Computed values

Calculations on silver indium selenide (AgInSe2) in No. 12 with HSE06 hybrid DFT yield a unit-cell volume of 181.6 Å³ and a number of formula units Z of 2. Calculations on Li2ZnSnO4 in No. 7 with r2SCAN meta-GGA yield a unit cell volume (16 atoms) of 188.3 Å³ and a volume per atom of 11.77 Å³. Calculations on Rb3KBr4F4 in No. 38 with SevenNet-0 (machine-learned potential) yield a cell volume (24 atoms) of 670.7 Å³ and a volume per atom of 27.95 Å³. With DFT-LDA, we obtain for BeCd3O4 in No. 121 a unit cell volume (Z = 2) of 201.2 Å³. With HSE06 hybrid DFT, we obtain for Ba2CuAu in No. 194 a unit cell volume of 313.6 Å³, a number of atoms in the cell of 8 and a volume per atom of 39.20 Å³. With PET-OMat-S (machine-learned potential), we obtain for VRu2Zn in No. 225 a unit cell volume (16 atoms) of 216.9 Å³. With PBE+U, we obtain for Na2Ti8CrO19 in No. 12 a unit cell volume (60 atoms) of 712.8 Å³ and a volume per atom of 11.88 Å³. Calculations on SnTiCl6 in No. 225 with optB86b-vdW yield a unit cell volume (32 atoms) of 1076 Å³ and a volume per atom of 33.61 Å³. Calculations on GaAl3P4 in No. 9 with r2SCAN meta-GGA yield a unit cell volume of 653.8 Å³ and a number of atoms in the cell of 32. Calculations on Janus PtSSe with PBE+D3(BJ) yield a volume of the unit cell (Z = 1) of 54.99 Å³. With SevenNet-l3i5+D3(BJ) (machine-learned potential), we obtain for LiBiOSe in No. 129 a volume of the unit cell (Z = 2) of 139.1 Å³. Calculations on trinickel aluminide (Ni3Al) in No. 65 with DFT-LDA yield a conventional cell volume (Z = 2) of 84.81 Å³. Calculations on Ca3Pt9SiB2 in P-3m1 with r2SCAN meta-GGA yield a unit-cell volume of 252.0 Å³ and a number of formula units Z of 1. Calculations on Sc2CoCGe in No. 12 with DFT (PBEsol) yield a unit-cell volume (20 atoms) of 274.4 Å³. Calculations on KBS2O8 in No. 130 with r2SCAN meta-GGA yield a volume of the conventional unit cell (Z = 4) of 602.4 Å³ and a volume per atom of 12.55 Å³. Calculations on Ge8S4Te3Se in No. 8 with DFT-LDA yield a unit cell volume of 715.3 Å³ and a number of atoms in the cell of 32. Calculations on MoSSe in No. 156 with PET-OMat-S+D3(BJ) (machine-learned potential) yield a unit-cell volume (Z = 4) of 222.5 Å³. Calculations on CoPdGe2Si2 in No. 166 with rev-vdW-DF2 yield a unit-cell volume (hexagonal axes) of 278.6 Å³ and a number of atoms in the cell of 18. Calculations on Cu2CdTiS4 in No. 121 with DFT (PBEsol) yield a unit cell volume (Z = 2) of 312.0 Å³ and a volume per atom of 19.50 Å³. Calculations on NbW4 in No. 12 with r2SCAN meta-GGA yield a unit-cell volume of 162.3 Å³, a number of formula units Z of 2 and a volume per atom of 16.23 Å³. Calculations on RhIrB2 in P-6m2 with DFT (PBE) yield a conventional cell volume of 41.72 Å³, a number of formula units Z of 1 and a volume per atom of 10.43 Å³. Calculations on LaAg3F6 in No. 14 with r2SCAN meta-GGA yield a cell volume V (20 atoms) of 298.2 Å³. With r2SCAN+rVV10, we obtain for Hf2TiAg in P4/mmm a volume of the conventional unit cell (4 atoms) of 77.10 Å³ and a volume per atom of 19.28 Å³. With PET-OMat-S (machine-learned potential), we obtain for Co5Ni2 in No. 12 a unit cell volume (Z = 2) of 151.4 Å³.